With r²SCAN + spin-orbit coupling, we obtain for orthorhombic PdBa2H4 (space group Pnma, #62) an intrinsic a-axis thermopower at 900 K of -404 μV/K, an intrinsic b-axis thermopower at 900 K of -586 μV/K and an intrinsic Seebeck coefficient along the c axis at 900 K of -507 μV/K.

With HSE06 + spin-orbit coupling, we obtain for monoclinic Sn3TeSeS (space group P21/m, #11) an intrinsic Seebeck coefficient along the direction of highest electrical conductivity at 300 K of 206 μV/K, an intrinsic Seebeck coefficient along the direction of highest electrical conductivity at 600 K of 27 μV/K, an undoped Seebeck coefficient along the second-best conducting direction at 300 K of -195 μV/K, an undoped Seebeck coefficient along the second-best conducting direction at 600 K of -210 μV/K and an undoped Seebeck coefficient along the second-best conducting direction at 900 K of -197 μV/K.

Calculations on W2SeS3 (space group Pm) with r²SCAN + spin-orbit coupling (remark: The undoped crystal's own electrons and holes change the coefficient by 10 μV/K or more up to 10¹⁸ per cm³ at 900 K, and the second set's often at heavier doping and lower temperature too. Those values hang on the gap, and on giving electrons and holes the same relaxation time. r2SCAN usually makes a gap too narrow. HSE06 gives these bands a gap of 1.39 eV) yield an intrinsic Seebeck coefficient along the direction of highest electrical conductivity at 600 K of -115 μV/K, an intrinsic Seebeck coefficient along the direction of highest electrical conductivity at 900 K of -89 μV/K, an undoped Seebeck coefficient along the second-best conducting direction at 600 K of -105 μV/K, an undoped Seebeck coefficient along the second-best conducting direction at 900 K of -81 μV/K, a Seebeck coefficient α without doping (third most conductive axis, T = 600 K) of -81 μV/K and a Seebeck coefficient α without doping (third most conductive axis, T = 900 K) of -5 μV/K.

With HSE06 + spin-orbit coupling, we obtain for CuS2F (space group C2221) an intrinsic Seebeck coefficient along the c axis at 300 K of -15 μV/K, an intrinsic Seebeck coefficient along the c axis at 600 K of -30 μV/K and an intrinsic Seebeck coefficient along the c axis at 900 K of -44 μV/K.

Calculations on monoclinic ScPdLaSe3 (space group P21/m, #11) with r²SCAN + spin-orbit coupling (remark: The undoped crystal's own electrons and holes change the coefficient by 10 μV/K or more up to 10²⁰ per cm³ at 300 K, up to 10²⁰ at 600 K and up to 10²⁰ at 900 K, and the second set's often at heavier doping and lower temperature too. Those values, of which some even have their sign reversed, hang on the overlap, and on giving electrons and holes the same relaxation time. r2SCAN can close a real gap. HSE06 gives these bands a gap of 0.21 eV) yield an intrinsic Seebeck coefficient along the direction of highest electrical conductivity at 300 K of 18 μV/K, an intrinsic Seebeck coefficient along the direction of highest electrical conductivity at 600 K of 5 μV/K, an intrinsic Seebeck coefficient along the direction of highest electrical conductivity at 900 K of -16 μV/K, an undoped Seebeck coefficient along the second-best conducting direction at 300 K of -71 μV/K, an undoped Seebeck coefficient along the second-best conducting direction at 600 K of -81 μV/K and an undoped Seebeck coefficient along the second-best conducting direction at 900 K of -93 μV/K.

With r²SCAN + spin-orbit coupling, we obtain for hexagonal tungsten silicide (space group P6222, #180) (remark: The undoped crystal's own electrons and holes change the coefficient by 10 μV/K or more up to 10¹⁹ per cm³ at 300 K, up to 10²⁰ at 600 K and up to 10²⁰ at 900 K, and the second set's often at heavier doping and lower temperature too. Those values, of which some even have their sign reversed, hang on the gap, and on giving electrons and holes the same relaxation time. HSE06 gives these bands a gap of 0.41 eV) an intrinsic S at 300 K of -17 μV/K, an intrinsic S at 600 K of -11 μV/K and an intrinsic S at 900 K of 6 μV/K.

With r²SCAN + spin-orbit coupling, we obtain for orthorhombic MoP2 (molybdenum diphosphide) (space group Cmc21, #36) (remark: The undoped crystal's own electrons and holes change the coefficient by 10 μV/K or more up to 10²¹ per cm³ at 300 K, up to 10²¹ at 600 K and up to 10²¹ at 900 K, and the second set's often at heavier doping and lower temperature too. Those values, of which some even have their sign reversed, hang on the overlap, and on giving electrons and holes the same relaxation time. r2SCAN can close a real gap. HSE06 gives these bands no gap) an intrinsic Seebeck coefficient along the c axis at 300 K of 7 μV/K, an intrinsic Seebeck coefficient along the c axis at 600 K of 10 μV/K and an intrinsic Seebeck coefficient along the c axis at 900 K of 10 μV/K.

With HSE06 + spin-orbit coupling, we obtain for rhombohedral Ru3Nb2Si2 (space group R3m, #160) an intrinsic a-axis thermopower at 600 K of -119 μV/K, an intrinsic a-axis thermopower at 900 K of -101 μV/K, an intrinsic Seebeck coefficient along the c axis at 600 K of -561 μV/K and an intrinsic Seebeck coefficient along the c axis at 900 K of -363 μV/K.